[r2SCAN+rVV10 and r2SCAN] LaAgSnTe3 in P21/m: conduction-band Fröhlich electron–phonon coupling constant = 0.990, electron polaron binding energy Ep = 17 meV, conduction-band polaron mass = 0.70 m_e, hole Fröhlich parameter αh = 0.845, polaron binding energy Ep (holes) = 15 meV
[r2SCAN+rVV10 and r2SCAN] Sn(SCN)F in Pnma: conduction-band Fröhlich electron–phonon coupling constant = 5.27, electron polaron binding energy Ep = 152 meV, mean polar LO phonon energy = 27 meV
[r2SCAN+rVV10 and r2SCAN] α-Hg3S2Cl2 in I2_13: conduction-band Fröhlich electron–phonon coupling constant = 2.00, electron polaron binding energy Ep = 40 meV, conduction-band polaron mass = 0.52 m_e, mean polar LO phonon energy = 19 meV
[r2SCAN] Ba3Mo2O9 in R-3c: conduction-band Fröhlich electron–phonon coupling constant = 7.32, hole Fröhlich parameter αh = 8.22, mean polar LO phonon energy = 46 meV